First-principles data

Q: What does PET-OMat-S (machine-learned potential) give for trigonal CHf2N2Nb (No. 164)?
A: The shear modulus (Hill average) is 152.4 GPa, the Young's modulus (Hill average) is 381.3 GPa, the elastic constant C11 is 451.4 GPa, the elastic constant C12 is 143.8 GPa, the elastic constant C13 is 175.2 GPa and the elastic constant C33 is 405.8 GPa.

Q: What does r²SCAN+rVV10 give for orthorhombic CuHg2IS2 (No. 36)?
A: The formation energy is -0.25 eV per atom.

Q: What does PET-MAD-S 1.6 (machine-learned potential) give for rhombohedral NaO2Tl (No. 166) (-1% (0001) biaxial strain)?
A: The volume is 13.2 Å³ per atom.

Task: estimate the r2SCAN meta-GGA result for Lu10Mn12CuC18 (Cm).
Answer: density 9.02 g/cm³, energy above competing phases 33 meV/atom, cohesive energy 5.76 eV/atom and states at Fermi level 0.21 per eV per atom

Q: What does DFT (PBEsol) give for TaWMoP3 (P3m1)?
A: The lowest optical phonon at the zone centre (negative if imaginary) is 127.5 cm⁻¹, the resistivity from phonons at 300 K (in the basal plane) is 21.05 μΩ cm, the resistivity from phonons at 300 K (along c) is 13.57 μΩ cm, the electron-phonon coupling constant λ is 0.319 and the electrons' mean free path at 300 K is 7.579 nm.

Task: estimate the r2SCAN meta-GGA result for hexagonal Ag5Y (No. 191).
Answer: highest vibration at Γ, without the longitudinal shift 227 cm⁻¹ and lowest optical vibration -27 cm⁻¹

Task: estimate the r²SCAN+U result for tetragonal F6MgNiRb2 (No. 123).
Answer: largest atomic moment 1.76 μB, magnetisation 0.00 T and lead of parallel spins over the best other order -22 meV per magnetic atom

Task: estimate the r2SCAN meta-GGA result for Li3Mn4Ni4Ge4 (I-42m).
Answer: density 6.67 g/cm³, cohesive energy 3.80 eV/atom and states at Fermi level 0.25 per eV per atom

Task: estimate the PET-MAD-S 1.6 (machine-learned potential) result for cubic Ge2RuW (No. 225).
Answer: formation energy 0.20 eV per atom

Q: What does r2SCAN meta-GGA give for tetragonal BeN4P2 (No. 82) (temperature: 300, doping: 19)?
A: The conductivity mass with 10¹⁹ electrons per cm³ at 300 K is 0.42 mₑ, the complexity factor with 10¹⁹ electrons per cm³ at 300 K is 1.0, the peak power factor with electrons at 300 K for 10 fs is 2.7 μW/(cm K²), the peak power factor with electrons at 300 K for 10 fs along the best axis is 3.0 μW/(cm K²), the ratio of the best axis's peak power factor with electrons at 300 K to the worst axis's at that doping is 1.3 and the conductivity mass with 10¹⁹ holes per cm³ at 300 K is 2.38 mₑ.

Task: estimate the r2SCAN meta-GGA result for orthorhombic ReSi4V (No. 22).
Answer: highest vibration at Γ, without the longitudinal shift 451 cm⁻¹, lowest optical vibration 175 cm⁻¹ and root-mean-square frequency of the vibrations 300 cm⁻¹

Q: What does r2SCAN meta-GGA give for hexagonal AsGaK (No. 187)?
A: The least plasma energy over polarisations is 2.46 eV, the share of sunlight that a flat surface absorbs is 54 %, the plasmonic quality −ε1/ε2 at 555 nm is 0.00, the reflectance at 555 nm is 16 %, the transmittance of daylight through a film 10 nm thick is 62 % and the contrast of the reflectance between polarisations at 555 nm is 15 points.

Q: What does PET-MAD-S 1.6+D3(BJ) (machine-learned potential) give for an ultrathin sheet of trigonal Ge2S3Se3Sn (No. 157) (2 layers thick)?
A: The cleavage energy is 0.34 J/m².

Task: estimate the r²SCAN+rVV10 result for Ba4HgZnAs4 (I222).
Answer: formation energy -1.10 eV per atom

Q: What does r2SCAN meta-GGA give for tetragonal P4Rh2Sr (No. 139)?
A: The volume is 18.4 Å³ per atom.

Task: estimate the r2SCAN meta-GGA result for hexagonal GaKSi (No. 194).
Answer: density 2.81 g/cm³, energy above competing phases -31 meV/atom and cohesive energy 2.98 eV/atom